DFT results

formula, symmetry, system, theory, result
ScZrMo2C4, P-3m1, spin-orbit: if heavy, isotropic Eliashberg theory in r2SCAN, "isotropic Eliashberg T_c (r2SCAN, SOC-corrected where applicable) 15.4 K"
Hf₂ZrTcO, #123, spin-orbit: if heavy, "Eliashberg theory (on r2SCAN's linear response, with PBEsol's spin-orbit correction)", "isotropic Eliashberg T_c (r2SCAN, SOC-corrected where applicable) 5.3 K; T_c (anisotropic Eliashberg, r2SCAN, any SOC correction included) 12.0 K; r2SCAN electron-phonon coupling constant λ including any spin-orbit correction 0.76; α²F-weighted log-average phonon energy from r2SCAN, including any correction for SOC 15.2 meV; linear specific heat coefficient γ_el (r2SCAN, incl. any SOC correction) 10.35 mJ/(mol K²); intrinsic London penetration depth from r²SCAN, with any correction for spin-orbit coupling 58 nm"